monoclinic Sb₃BO₆ [P2₁, #4] | HSE06 | volume of the unit cell (Z = 4): 885.2 Å³ | volume per atom: 22.13 Å³
cubic Ir₃MgB [Pm3̄m, #221] | r2SCAN | cell volume V: 68.30 Å³ | number of atoms in the cell: 5
trigonal Sn₂CaCl₆ [P3, #143] | optB86b-vdW | cell volume: 238.0 Å³ | number of atoms in the cell: 9
RhAsTe [P213] | r2SCAN | volume of the unit cell: 238.6 Å³ | number of atoms in the cell: 12 | volume per atom: 19.88 Å³
rhombohedral Sb₃Al₅PAs₇ [R3m, #160] | r2SCAN | cell volume (hexagonal axes, Z = 3): 1266 Å³ | volume per atom: 26.37 Å³
ScY2Al2N5 [C2/m] | PBE | cell volume (Z = 2): 242.1 Å³
Li2PbSn [F-43m] | LDA | conventional cell volume: 364.3 Å³ | number of formula units Z: 4 | volume per atom: 22.77 Å³
orthorhombic Pb₃SnMo₂ [Fmm2, #42] | r2SCAN | unit cell volume (Z = 4): 533.9 Å³